Simulation summary

We ran r2SCAN meta-GGA on a disordered solid solution of Zn0.267Pd0.733Cu in Pm-3m, no. 221 (remark: The cell didn't keep the structure that is given, since its atoms lie 0.32 Å (rms) from their sites and it was strained by 10%, so its values are those of a distorted form) and found that its mean lengths of the given structures bonds (Pd–Cu) is 2.62 Å and its mean lengths of the given structures bonds (Zn–Cu) is 2.61 Å. When a disordered solid solution of Sn0.167Mg2.833N2 in Ia-3, no. 206 is calculated with r2SCAN meta-GGA (remark: The cell didn't keep the structure that is given, since the atoms of one kind of site moved 0.27 Å together, so its values are those of a distorted form), the mean lengths of the given structures bonds (Mg–N) is 2.15 Å and the mean lengths of the given structures bonds (Sn–N) is 2.32 Å. When a disordered solid solution of Fe0.5Au0.5 in Im-3m, no. 229 is calculated with r2SCAN meta-GGA (remark: The cell didn't keep the structure that is given, since it was strained by 21%, so its values are those of a distorted form), the mean lengths of the given structures bonds (Au–Au) is 2.85 Å, the mean lengths of the given structures bonds (Au–Fe) is 2.79 Å and the mean lengths of the given structures bonds (Fe–Fe) is 2.72 Å.